crystal & space group & theory & result \\
\hline
Hg$_{8}$Zn$_{3}$FeTe$_{12}$ & P1, no. 1 & r2SCAN+rVV10 & unit cell volume 774.2 Å³; number of atoms in the cell 24 \\
YIrGa2 & Cmcm & r²SCAN & unit cell volume 292.2 Å³; number of formula units Z 4 \\